Computed values

Q: What does r2SCAN give for Gd2Be2GeSi [P-6m2]?
A: The atomic volume is 18.2 Å3/atom.

Q: What does r2SCAN+rVV10 give for AgInGa2Br8 [P-3]?
A: The atomic volume is 30.4 Å3/atom.

Q: What does PBEsol give for ScAlB4 [Pmmm]?
A: The atomic volume is 9.1 Å3/atom.

Q: What does r2SCAN+SOC give for MgAu2ZnGa [P3m1]?
A: The atomic volume is 18.1 Å3/atom.